DFT results

[r²SCAN+rVV10] Ba8H2As4O [I4/mmm]: conventional cell volume (30 atoms) = 914.4 Å³, volume per atom = 30.48 Å³
[revTPSS] WC-type niobium nitride [P-6m2]: unit-cell volume (2 atoms) = 22.09 Å³, volume per atom = 11.04 Å³